First-principles data

formula & symmetry & system & theory & result \\
\hline
U2KCs2O7 & Cmcm, #63 & - & r2SCAN+U & fully spin-polarised energy range at the top of the valence band 0.84 eV; conduction band edge splitting ΔEc between spin channels 0.04 eV \\
Ta3Pb4NaO12 & Im-3m, #229 & - & PBEsol & average electron effective mass 0.26 m_0 \\
Ta2Nb2Pt & Cm & +3.6% uniaxial strain along [010] & PBEsol & wavenumber of the lowest-lying optical phonon at the Brillouin zone centre (negative if imaginary) 97.99 cm⁻¹ \\
cubic BP(111)B on a hexagonal LiO(0001) substrate & - & - & r2SCAN+rVV10 & separation work 2.82 J/m2; minimum distance across the interface d_min 1.30 Å; dipole-induced potential shift at the interface 1.75 eV \\
SrMnSbF & P4/nmm & - & r²SCAN & compression modulus 50 GPa \\
PtHgCl6 & C2/c, #15 & - & r2SCAN+rVV10 & average atomic basin volume of mercury from Bader analysis 21.4 Å^3; average atomic basin volume of platinum from Bader analysis 14.1 Å^3; average atomic basin volume of chlorine from Bader analysis 26.0 Å^3 \\
Al4AuPd3Y2 & P-4m2, #115 & - & r²SCAN & width of the photon-energy range with hyperbolic dispersion 0.00 eV; mean imaginary dielectric constant ε₂ due to interband transitions at wavelengths of 800 to 2500 nm 32 \\
NpYLi2S4 & P2/m, #10 & - & r²SCAN & magnetic moment per atom 0.00 Bohr magnetons per atom \\
Au3CuCa3 & C2/m, #12 & - & r²SCAN & Cu–Au nearest-neighbor distance 2.54 Å; nearest-neighbour Au–Au distance 2.85 Å; Ca–Cu nearest-neighbor distance 3.01 Å; Ca–Au nearest-neighbor distance 3.03 Å \\
Li3AsO4 & Pmn2_1, #31 & - & r²SCAN & average atomic basin volume of lithium from Bader analysis 3.0 Å^3; average atomic basin volume of arsenic from Bader analysis 7.6 Å^3; average atomic basin volume of oxygen from Bader analysis 16.5 Å^3 \\
AlGaS3 & Cmc2_1, #36 & at a temperature of 600 K & r2SCAN+rVV10 & cubic-to-harmonic force ratio in percent at classical thermal displacements 22; four-phonon share of heat-carrying phonon scattering in per cent 8; wave-like tunneling share of κL in percent 7 \\
HfSc2Se4 & C2/m, #12 & - & r²SCAN & imaginary dielectric function ε2 (interband only) at 3 eV 5.4; imaginary dielectric function ε2 (interband only) at 5 eV 7.4 \\